DFT results

compound	symmetry	case	method	result
Zn2ZrO4	Pc	-	DFT (r2SCAN)	density 5.79 g/cm³; energy above competing phases 47 meV/atom; cohesive energy 5.35 eV/atom
Nb1 Sn1 Ti2	Cmcm	-	DFT (r2SCAN)	calculated band gap 0.00 eV
Zr6CoZn	I4/mmm	-	DFT (r2SCAN)	shear modulus 44.3 GPa; Young's modulus 116 GPa; Poisson ratio 0.31; density 6.82 g/cm³; hydrostatic bulk modulus 103 GPa; universal anisotropy index 0.85
As3 Mn1 S6 Tl1	P31c	300 K	DFT (r2SCAN)	lattice thermal conductivity 0.84 W/(m K); isotopically pure lattice thermal conductivity 0.85 W/(m K); lattice thermal conductivity in 100 nm grains 0.77 W/(m K); lattice thermal diffusivity 0.54 mm²/s; isochoric heat capacity 1.55 MJ/(m³ K); heat capacity weighted anharmonic linewidth percent of frequency 3.8
Ba12SrAu6	Im-3	-	DFT (r2SCAN)	energy of formation -0.51 eV/atom
zirconium molybdate	C2/c	-	B3PW91	median energy of the optical transitions 8.586 eV
Nb2 O17 Zr6	C2	-	DFT (r2SCAN)	hole mass (along b) 2.1 m_e; hole mass (at 3° from the normal to the bc plane) 2.7 m_e; hole mass (at 3° from c) 13 m_e
Au1 La1 Sc1	P4/nmm	-	DFT (r2SCAN)	mean Bader charge (La) 1.16 e; mean Bader charge (Sc) 1.49 e; mean Bader charge (Au) -2.65 e
Cd1 O8 Pb1 Tl4	R3m	-	DFT (r2SCAN)	electrons per atom (filled shells, Pb 6p) 0.9; band centre from the Fermi level (filled shells, Pb 6p) -5.17 eV; electrons per atom (filled shells, Cd 4d) 9.9; band centre from the Fermi level (filled shells, Cd 4d) -8.85 eV; electrons per atom (filled shells, O 2p) 4.9; band centre from the Fermi level (filled shells, O 2p) -4.18 eV
Ga1 Sc5 Si2	I4/mcm	-	DFT (r2SCAN)	Curie Weiss temperature 2.7 K
Ca2 Ge2 Ni3	Pmma	-	DFT (r2SCAN)	unscreened plasma energy of free electrons 2.92 eV; least unscreened plasma energy over polarisations 1.19 eV; lowest plasmon 14.01 eV; plasmonic quality −ε1/ε2 at 633 nm 0.28; sunlight absorbed by an opaque piece 43 %; daylight through a 10 nm film 33 %
Al1 Fe1 Y4	C2/m	-	DFT (r2SCAN)	electrons per atom (filled shells, Y 4d) 2.1; band centre from the Fermi level (filled shells, Y 4d) -1.38 eV; electrons per atom (filled shells, Fe 3d) 6.8; band centre from the Fermi level (filled shells, Fe 3d) -2.29 eV; electrons per atom (filled shells, Al 3p) 2.6; band centre from the Fermi level (filled shells, Al 3p) -1.59 eV